DFT results

Au3Be3CdMn in #146 / PET-OMat-S (machine-learned potential) / conventional cell volume (hexagonal axes) 347.6 Å³ / number of formula units Z 3
F12Mn5Na in #65 / PBE+U / conventional cell volume 487.8 Å³ / number of formula units Z 2 / volume per atom 13.55 Å³